First-principles data

TiRhAs (titanium rhodium arsenide) in P$\bar{6}$2m, (10$\bar{1}$0) surface plane, film 11.1 angstroms in thickness by r2SCAN meta-GGA => surface energy γ 2.00 J/m2
BiPdTe (bismuth palladium telluride) in P6$_{3}$/mmc, (20$\bar{2}$3) surface plane by r²SCAN+rVV10 (remark: perhaps lowered by a distortion) => surface energy γ 0.14 J/m2
KMgP (potassium magnesium phosphide) in P4/nmm, (103) surface plane, KP-terminated, with Mg beneath by r2SCAN meta-GGA => surface energy γ 0.49 J/m2
BaO3 in Aea2, (010) surface, 7.1 Å film by r2SCAN meta-GGA => surface energy γ 0.41 J/m2